First-principles data

Cu3Co2 (space group No. 166); MEAM (force field); cell volume V (hexagonal axes, Z = 3): 174.5 Å³